Simulation summary

GGA-PBE predicts that HfTiC2 (space group P4/mmm) has a unit-cell volume (4 atoms) of 45.89 Å³.
GGA-PBEsol gives Cd3Hg2S3Te2 (space group Cm, no. 8) a conventional cell volume of 569.4 Å³ and a number of atoms in the cell of 20.
r²SCAN gives SnSi3O8 (space group Fmm2, no. 42) a unit cell volume of 954.9 Å³ and a number of formula units Z of 4.
r²SCAN gives Li2MgSiSe2S2 (space group C2, no. 5) a unit cell volume (16 atoms) of 347.9 Å³ and a volume per atom of 21.75 Å³.
r²SCAN gives Pt6HfMg5 (space group Cmmm, no. 65) a conventional cell volume of 383.3 Å³ and a number of formula units Z of 2.
PET-OMat-S (machine-learned potential) gives W7V (space group P4/mmm, no. 123) a conventional cell volume (Z = 1) of 126.6 Å³ and a volume per atom of 15.82 Å³.
GGA-PBEsol predicts that Zn5S4Se (space group R3m, no. 160) has a unit cell volume (hexagonal axes) of 594.5 Å³ and a number of atoms in the cell of 30.
DFT-LDA predicts that δ-Ni2Al3 has a unit-cell volume (5 atoms) of 64.80 Å³.
r²SCAN+rVV10 predicts that C16H13ClO2S (space group P-1) has a conventional cell volume of 643.5 Å³ and a number of atoms in the cell of 66.
GGA-PBEsol predicts that In2Cu3ScO6 (space group C2/m, no. 12) has a unit cell volume of 321.0 Å³ and a number of atoms in the cell of 24.
rigid-ion Morse (force field) gives cubic barium zirconium oxide a unit cell volume of 73.89 Å³, a number of formula units Z of 1 and a volume per atom of 14.78 Å³.
rigid-ion Morse (force field) predicts that Ti3SrBa2O9 (space group P-3m1, no. 164) has a cell volume V (15 atoms) of 188.7 Å³ and a volume per atom of 12.58 Å³.
WC gives LiGaSe2 (space group I-42d) a conventional cell volume (Z = 4) of 373.1 Å³.
Stillinger-Weber (force field) gives Hg2CdS2Se (space group Cmc21, no. 36) a unit cell volume of 623.1 Å³ and a number of formula units Z of 4.
DFT-LDA predicts that GeSSe (space group P3m1) has a volume of the conventional unit cell (Z = 1) of 60.17 Å³ and a volume per atom of 20.06 Å³.
GGA-PBE predicts that Zn3Li (space group P63/mmc, no. 194) has a conventional cell volume of 116.1 Å³ and a number of formula units Z of 2.